Simulation summary

Mg2CuAu (Fm-3m), 197Au Mössbauer spectrum by r2SCAN -> Au quadrupole splitting 0.00 mm/s